First-principles data

| formula | space group | method | isochoric heat capacity (50 K) [J/(mol K)] | isochoric heat capacity (100 K) [J/(mol K)] | isochoric heat capacity (200 K) [J/(mol K)] | isochoric heat capacity (298 K) [J/(mol K)] | isochoric heat capacity (600 K) [J/(mol K)] | isochoric heat capacity (1000 K) [J/(mol K)] |
|---|---|---|---|---|---|---|---|---|
| Bi2 Sn1 Te4 | R3̄m | r2SCAN+rVV10 | 112.0 | 154.0 | 169.4 | 172.2 | 174.3 | 174.3 |